CaRh3Sn2 in P6/mmm | r2SCAN+SOC | unit cell volume (Z = 1) 118.3 Å³
Cu6Zn3As4S12 in P1 | DFT (r2SCAN) | unit cell volume 477.8 Å³ | number of atoms in the cell 25 | volume per atom 19.11 Å³
chromium(II,III) fluoride in C2/c | DFT-PBE | unit cell volume 382.2 Å³ | number of atoms in the cell 28
SrPtP in Pmc2_1 | DFT (r2SCAN) | unit cell volume 261.4 Å³ | number of formula units Z 4
Bi4HgSe7 in P-3m1 | r2SCAN+rVV10 | unit cell volume 336.4 Å³ | number of formula units Z 1 | volume per atom 28.03 Å³
CrGa in Fd-3m | DFT (r2SCAN) | unit cell volume 231.9 Å³ | number of atoms in the cell 16
Sn3Si in P-4m2 | GFN1-xTB (tight binding) | unit cell volume 122.5 Å³ | number of atoms in the cell 4
AgBiOSe in P4/nmm | SevenNet-l3i5+D3(BJ) (machine-learned potential) | unit cell volume (Z = 2) 149.5 Å³ | volume per atom 18.68 Å³
CsSrGaCl6 in P312 | MS-B86bl | unit cell volume (Z = 1) 345.1 Å³ | volume per atom 38.35 Å³
ScLaZnIn in F-43m | MACE-MPA-0 (machine-learned potential) | unit cell volume (Z = 4) 401.1 Å³ | volume per atom 25.07 Å³
RbLi6TaO6 in R-3m | DFT (r2SCAN) | unit cell volume (hexagonal axes, 42 atoms) 425.9 Å³
LiMoNS in Cm | r2SCAN+rVV10 | unit cell volume (16 atoms) 188.2 Å³
NbMo3 in P2/m | DFT-PBEsol | unit cell volume 63.18 Å³ | number of formula units Z 1
Ni4InSb in Cmcm | MACE-MPA-0 (machine-learned potential) | unit cell volume (Z = 4) 347.5 Å³
MoFe4Ni in F-43m | DFT (r2SCAN) | unit cell volume (24 atoms) 289.7 Å³ | volume per atom 12.07 Å³
ThGa2 in I41/amd | DFT (r2SCAN) | unit cell volume 266.0 Å³ | number of atoms in the cell 12
Ba2ZrSnO6 in R-3 | DFT (r2SCAN) | unit cell volume (hexagonal axes, 30 atoms) 433.7 Å³
AgInBr2 in P-3m1 | DFT-PBE | unit cell volume (4 atoms) 121.3 Å³ | volume per atom 30.32 Å³
CeRu2Si2 in I4/mmm | B3LYP | unit cell volume 181.5 Å³ | number of formula units Z 2 | volume per atom 18.15 Å³
BiBrF2 in Aem2 | r2SCAN+rVV10 | unit cell volume 334.7 Å³ | number of formula units Z 4 | volume per atom 20.92 Å³
FeSi-type OsSi in P213 | DFT-PBEsol | unit cell volume (8 atoms) 107.1 Å³ | volume per atom 13.39 Å³
IrCu2Al4 in Cmmm | hybrid DFT (HSE06) | unit cell volume (14 atoms) 202.1 Å³
LiGaI3 in P2_1/m | DFT (r2SCAN) | unit cell volume (20 atoms) 706.0 Å³
Sr2AgGa in Amm2 | hybrid DFT (HSE06) | unit cell volume 261.3 Å³ | number of atoms in the cell 8